Crystal; Space group; Method; Result
Ba4Bi3HgO12; P4/m; r2SCAN+rVV10; unit cell volume (Z = 2) 636.0 Å³
Nb2Be17; I4/mcm; DFT (r2SCAN); "volume of the unit cell 731.1 Å³; number of atoms in the cell 76"
Hg3Cu7; C2/m; DFT-PBEsol; unit cell volume (Z = 2) 282.1 Å³
HfTaN2; P-6; DFT-PBE; "volume of the unit cell 144.9 Å³; number of formula units Z 3"
FrAcSeBr2; Pnma; r2SCAN+rVV10; "conventional cell volume (20 atoms) 752.2 Å³; volume per atom 37.61 Å³"
LiMgAuSn; F-43m; PW91; "volume of the conventional unit cell 302.8 Å³; number of atoms in the cell 16"
FeScInS4; Imma; DFT-PBE; "volume of the conventional unit cell 593.8 Å³; number of formula units Z 4; volume per atom 21.21 Å³"
rhombohedral CsGeCl3; R3m; TPSS; "volume of the unit cell (hexagonal axes) 512.3 Å³; number of atoms in the cell 15; volume per atom 34.15 Å³"